Calculated properties

| Formula | Symmetry | Case | Functional | Remark | Result |
|---|---|---|---|---|---|
| Na2CrCl2F2 | P-1 | - | r2SCAN+U shifted to the HSE06 gap | - | onset of direct absorption at 1 per μm 3.91 eV; calculated onset above band gap 0.13 eV; onset of direct absorption at 10 per μm 6.74 eV; direct absorption at 589 nm 0.00 per μm; efficiency of an ideal solar cell 0.5 μm thick by direct absorption 0.1 % |
| Ba3InSb3 | Pnma, no. 62 | - | r2SCAN+rVV10 | - | mean electron mass 0.31 m_e |
| ordered Mg0.5Zn1.5PbTe3 | Pmm2, no. 25 | - | DFT (PBEsol) | doubtful | mean electronic relative permittivity 9.442; long-wavelength refractive index (mean over directions) 3.073 |
| Co6Ir | C2/c, no. 15 | - | r2SCAN meta-GGA | - | net moment 1.7 μB/atom |
| LiMgAg4 | C2/m, no. 12 | (101) face | r2SCAN meta-GGA | - | work function 4.1 eV |
| CsYSe4 | P4/nbm, no. 125 | at 300 K | r2SCAN+rVV10 | - | cubic forces at classical thermal displacements percent of harmonic 20; four phonon percent of heat carrying phonons scattering 6; tunnelling percent of conductivity 7 |
| Gd2CF2 | P-3m1, no. 164 | - | r2SCAN shifted to the HSE06 gap | - | refractive index at 589 nm (across c) 3.47; refractive index at 589 nm (along c) 2.82 |
| HgGa2SSe3 | P1, no. 1 | - | r2SCAN meta-GGA | - | energy of formation -0.6 eV/atom |
| TaRu3 | Pnma, no. 62 | - | r2SCAN meta-GGA | - | colour CIELAB (L*) 85; colour CIELAB (a*) 0.00; colour CIELAB (b*) 1; colour CIELAB (C*) 1 |
| Pt2PdNi5 | R3m, no. 160 | - | DFT-LDA | - | density of states within about 0.4 eV of the Fermi level 1.521 states/eV per atom; spin polarisation near the Fermi level -57.06 %; largest spin moment on one atom 0.742 μB |
| Mg6TeS4Se | Cm, no. 8 | - | r2SCAN meta-GGA | - | energy of formation -1.5 eV/atom |
| Ni(NH3)4(NO2)2 | C2/m, no. 12 | - | r2SCAN+U+rVV10 | - | net moment 0.1 μB/atom |
| YTaF8 | Pc | - | r2SCAN+rVV10 | - | energy of formation -3.9 eV/atom |
| TaAu2 | I4/mmm, no. 139 | - | r2SCAN meta-GGA | - | density of states within about 0.2 eV of the Fermi level 0.604 states/eV per atom; mean Fermi velocity 4.231 10⁵ m/s |
| rock salt scandium monobismuthide | - | - | r2SCAN meta-GGA | - | net moment 0.0 μB/atom |
| CdSnGeO2Br2 | Cm | - | r2SCAN meta-GGA | doubtful: it includes the strain energy of another functional's geometry | energy of formation -1.2 eV/atom |